{"formula": "Bi1 I1 Lu2 O4", "sg": "R-3m, no. 166", "xc": "DFT (PBE)", "computed band gap [eV]": 1.36}
{"formula": "rock-salt TiC", "sg": "Fm-3m", "case": "+0.8% biaxial strain in the (110) plane", "xc": "DFT (PBEsol)", "computed band gap [eV]": 0.00}